Computed values

Task: estimate the r²SCAN result for Zr3Mn2In3 (P-62m, hexagonal).
Answer: unscreened plasma energy of the conduction electrons 3.16 eV, minimum unscreened ħω_p over polarizations 2.33 eV, lowest-energy plasmon 14.28 eV, quasi-static Q_LSPR (−ε_1/ε_2) at 633 nm 0.04, fraction of incident sunlight absorbed by an opaque specimen 44 % and luminous transmittance T_lum for a 10 nm thin film 25 %

Task: estimate the r²SCAN result for LaYPdCu (Amm2, orthorhombic).
Answer: unscreened plasma energy of the conduction electrons 3.66 eV, minimum unscreened ħω_p over polarizations 2.95 eV, lowest-energy plasmon 11.38 eV, quasi-static Q_LSPR (−ε_1/ε_2) at 633 nm 0.15, fraction of incident sunlight absorbed by an opaque specimen 42 % and luminous transmittance T_lum for a 10 nm thin film 36 %

Task: estimate the r²SCAN result for MgPtAl3 (P2_1/m, monoclinic).
Answer: unscreened plasma energy of the conduction electrons 5.53 eV, minimum unscreened ħω_p over polarizations 4.68 eV, lowest-energy plasmon 16.74 eV, quasi-static Q_LSPR (−ε_1/ε_2) at 633 nm 0.50, fraction of incident sunlight absorbed by an opaque specimen 32 % and luminous transmittance T_lum for a 10 nm thin film 20 %

Q: What does r²SCAN give for Ca2CuAu3 (Fmmm, orthorhombic)?
A: The unscreened plasma energy of the conduction electrons is 4.87 eV, the minimum unscreened ħω_p over polarizations is 4.38 eV, the lowest-energy plasmon is 8.33 eV, the quasi-static Q_LSPR (−ε_1/ε_2) at 633 nm is 0.76 and the fraction of incident sunlight absorbed by an opaque specimen is 38 %.

Task: estimate the r²SCAN result for TiTa3Cr8 (R3m, rhombohedral).
Answer: unscreened plasma energy of the conduction electrons 4.16 eV, minimum unscreened ħω_p over polarizations 3.99 eV, lowest-energy plasmon 10.33 eV, fraction of incident sunlight absorbed by an opaque specimen 38 %, luminous transmittance T_lum for a 10 nm thin film 8 % and width of the hyperbolic frequency range 0.00 eV

Task: estimate the r²SCAN result for CaCuSn (Pnma, orthorhombic).
Answer: unscreened plasma energy of the conduction electrons 3.86 eV, minimum unscreened ħω_p over polarizations 3.13 eV, lowest-energy plasmon 12.67 eV, fraction of incident sunlight absorbed by an opaque specimen 48 %, luminous transmittance T_lum for a 10 nm thin film 24 % and width of the hyperbolic frequency range 0.00 eV

Task: estimate the r²SCAN result for Hf5S8 (C2/m, monoclinic).
Answer: unscreened plasma energy of the conduction electrons 2.82 eV, minimum unscreened ħω_p over polarizations 1.31 eV, lowest-energy plasmon 20.40 eV, fraction of incident sunlight absorbed by an opaque specimen 64 %, luminous transmittance T_lum for a 10 nm thin film 74 % and width of the hyperbolic frequency range 0.00 eV

Q: What does r²SCAN give for Zr2TaRu3 (Cmmm, orthorhombic)?
A: The unscreened plasma energy of the conduction electrons is 4.77 eV, the minimum unscreened ħω_p over polarizations is 4.32 eV, the lowest-energy plasmon is 12.60 eV, the fraction of incident sunlight absorbed by an opaque specimen is 44 %, the luminous transmittance T_lum for a 10 nm thin film is 20 % and the width of the hyperbolic frequency range is 0.00 eV.

Task: estimate the r²SCAN result for La2Y2Ag (I4/mmm, tetragonal).
Answer: unscreened plasma energy of the conduction electrons 3.56 eV, minimum unscreened ħω_p over polarizations 2.33 eV, lowest-energy plasmon 10.89 eV, quasi-static Q_LSPR (−ε_1/ε_2) at 633 nm 0.19, fraction of incident sunlight absorbed by an opaque specimen 39 % and luminous transmittance T_lum for a 10 nm thin film 22 %

Q: What does r²SCAN give for ZrPd2Zn3 (P4mm, tetragonal)?
A: The unscreened plasma energy of the conduction electrons is 5.23 eV, the minimum unscreened ħω_p over polarizations is 4.32 eV, the lowest-energy plasmon is 12.58 eV, the quasi-static Q_LSPR (−ε_1/ε_2) at 633 nm is 0.57, the fraction of incident sunlight absorbed by an opaque specimen is 34 % and the luminous transmittance T_lum for a 10 nm thin film is 37 %.

Q: What does r²SCAN give for Zn3Ga (P2_1/m, monoclinic)?
A: The unscreened plasma energy of the conduction electrons is 9.06 eV, the minimum unscreened ħω_p over polarizations is 6.55 eV, the lowest-energy plasmon is 12.64 eV, the quasi-static Q_LSPR (−ε_1/ε_2) at 633 nm is 0.47, the fraction of incident sunlight absorbed by an opaque specimen is 21 % and the luminous transmittance T_lum for a 10 nm thin film is 10 %.

Q: What does r²SCAN give for Ca2Zn2In (C2/m, monoclinic)?
A: The unscreened plasma energy of the conduction electrons is 3.75 eV, the minimum unscreened ħω_p over polarizations is 2.96 eV, the lowest-energy plasmon is 10.92 eV, the quasi-static Q_LSPR (−ε_1/ε_2) at 633 nm is 0.61, the fraction of incident sunlight absorbed by an opaque specimen is 35 % and the luminous transmittance T_lum for a 10 nm thin film is 33 %.